Computed values

trigonal Pb4CdSnSe6 (space group No. 164)
functional: PBEsol
cell volume V: 323.6 Å³
number of formula units Z: 1

Cu2V2O7 (space group Fdd2)
functional: r2SCAN
remark: not the ground state
unit cell volume (88 atoms): 1125 Å³
volume per atom: 12.79 Å³

rhombohedral NbSeS (space group No. 160)
functional: optB86b-vdW
unit cell volume (hexagonal axes): 186.0 Å³
number of formula units Z: 3

Ni2AgAl3 (space group P4/mmm)
functional: MACE-MPA-0 (machine-learned potential)
cell volume (Z = 1): 80.71 Å³

rhombohedral ordered Ga0.5Al0.5P (space group No. 160)
functional: GFN1-xTB (tight binding)
volume of the conventional unit cell (hexagonal axes): 526.3 Å³
number of atoms in the cell: 24

tetragonal SrNi2P2 (space group No. 139)
functional: r2SCAN
unit cell volume (10 atoms): 167.8 Å³

Fe3Rh2Ir3 (space group P4/mmm)
functional: r2SCAN
volume of the unit cell: 106.3 Å³
number of formula units Z: 1

monoclinic Y5Au (space group No. 12)
functional: r2SCAN
conventional cell volume (Z = 2): 361.7 Å³
volume per atom: 30.14 Å³